Calculated properties

We ran r2SCAN on La<sub>5</sub>Ir<sub>2</sub>O<sub>12</sub> [C2/m] and found that its average QTAIM atomic volume of La is 19.0 Å³, its average QTAIM atomic volume of Ir is 12.2 Å³ and its average QTAIM atomic volume of O is 14.5 Å³.
We ran r²SCAN+rVV10 with HSE06 band edges on Ni(001) on a ZrO<sub>2</sub>(100) (polar orthorhombic hafnia structure) substrate and found that its electron Schottky barrier is 1.54 eV. Experiment gives Ni on ZrO2 (cubic) a Schottky barrier for electrons of 2.04 eV (single crystal, (001) face, yttria-stabilised, about 0.5 monolayer Al at interface, from gap 5.80 eV minus hole barrier, XPS).
We ran EV93 on NaAlAsH [P6<sub>3</sub>mc] and found that its computed electronic band gap is 2.5 eV.
When Li<sub>2</sub>TiGeO<sub>5</sub> [P4/nmm] is calculated with r2SCAN, the ratio of bulk to shear moduli (K/G) is 1.82, the longitudinal sound velocity is 6.97 km/s, the S-wave velocity V<sub>S</sub> is 3.92 km/s, the average speed of sound is 4.36 km/s, the T<sub>D</sub> is 589 K and the amorphous limit of the lattice thermal conductivity is 1.7 W/mK.
When LaAu<sub>2</sub>Zn [Cmcm] is calculated with r2SCAN, the unscreened plasma energy of the conduction electrons is 4.29 eV, the lowest principal unscreened plasma frequency is 4.02 eV, the lowest plasmon energy ħω_pl is 10.04 eV, the Q<sub>LSP</sub> (−ε′/ε″) at 633 nm is 0.72, the α<sub>s</sub> (opaque sample) is 33 % and the luminous transmittance of a 10 nm thick film is 36 %.
When LiBaPuO<sub>3</sub> [P2<sub>1</sub>/m] is calculated with r2SCAN, the ΔE<sub>hull</sub> is 15 meV/atom, the atomisation energy per atom is 5.40 eV/atom, the density is 7.51 g/cm³ and the DFT+SOC formation energy is -2.830 eV/atom.
We ran r²SCAN with spin–orbit coupling on Ag2CuPTe4 [I-4] (remark: The undoped crystal's own electrons and holes change the coefficient by 10 μV/K or more up to 10¹⁹ per cm³ at 300 K, up to 10²⁰ at 600 K and up to 10²⁰ at 900 K, and the second set's often at heavier doping and lower temperature too. Those values hang on the overlap, and on giving electrons and holes the same relaxation time. r2SCAN can close a real gap. HSE06 gives these bands a gap of 0.37 eV) and found that its a-axis electrical conductivity per relaxation time σ/τ of the undoped material at 300 K is 2.2 ×10¹⁸ per Ω m s, its a-axis electrical conductivity per relaxation time σ/τ of the undoped material at 600 K is 4.6 ×10¹⁸ per Ω m s, its a-axis electrical conductivity per relaxation time σ/τ of the undoped material at 900 K is 8.2 ×10¹⁸ per Ω m s, its intrinsic σ/τ along c at 300 K is 1.9 ×10¹⁸ per Ω m s, its intrinsic σ/τ along c at 600 K is 3.9 ×10¹⁸ per Ω m s and its intrinsic σ/τ along c at 900 K is 6.5 ×10¹⁸ per Ω m s.
We ran r²SCAN+rVV10 on C14H22N2Sn [Cmcm] and found that its ΔE<sub>hull</sub> is 113 meV/atom, its atomisation energy per atom is 4.51 eV/atom, its density is 1.62 g/cm³ and its DFT+SOC formation energy is -0.094 eV/atom.
When tetragonal InGaSb<sub>2</sub>(001) [zincblende (100)] with a cubic InSb(100) overlayer, lattice match 4 is calculated with r²SCAN+rVV10 (remark: not checked against measurements), the hole barrier from InSb into InGaSb<sub>2</sub> is -0.11 eV and the electron barrier from InGaSb<sub>2</sub> into InSb is -0.08 eV.
We ran r2SCAN on Ti<sub>4</sub>MoC<sub>5</sub> [P6<sub>3</sub>/mmc] and found that its modulus of rigidity is 208 GPa and its Young's modulus (Y) is 502 GPa.
When HgPb<sub>3</sub>S<sub>4</sub> [P-43m] is calculated with HSE06, the volume per atom is 33 Å3/atom.
We ran r2SCAN on NaIF6 [R-3] and found that its lowest optical-branch frequency at the BZ center (negative for an imaginary mode) is -121.1 cm-1, its mean electronic dielectric constant ε<sub>∞</sub> is 2.456, its directionally averaged long-wavelength refractive index is 1.567 and its refractive index difference n<sub>e</sub> − n<sub>o</sub> is 0.041.